First-principles data

As measured, La2O3 (C-form, Ia-3) has an optical gap of 5.6 eV (film, onset of strong absorption, UV absorption edge). With HSE, we obtain for hexagonal lanthanum sesquioxide [P-3m1, No. 164] a computed least direct gap of 5.42 eV.
Calculations on La3LuO4Br4 [P4mm] with HSE yield a computed least direct gap of 5.23 eV.
Calculations on In2Tl3Cl7 [R3, No. 146] with HSE yield a computed least direct gap of 3.43 eV.
With r2SCAN+rVV10, we obtain for TiLaOS2 [Pnma, No. 62] a computed least direct gap of 0.60 eV.
With HSE, we obtain for LuKCl4 [P2/c, No. 13] a computed least direct gap of 6.80 eV.
Calculations on FeAsTe [P21/c] with HSE yield a computed least direct gap of 0.49 eV.
Calculations on SnSr2F6 [Cmcm, No. 63] with r2SCAN+rVV10 yield a computed least direct gap of 4.55 eV.
Calculations on Cs2Pt (caesium platinide) [P63/mmc, No. 194] with HSE yield a computed least direct gap of 2.59 eV and a computed band gap with spin-orbit coupling of 2.18 eV.